As1 Si3 V12 (space group Pmmm) | r²SCAN | net magnetic moment: 1.61 μB per formula unit
In1 Mn1 Nb1 (space group P6₃/mmc) | HISS (remark: another spin order may be lower) | net magnetic moment: 2.57 μB per formula unit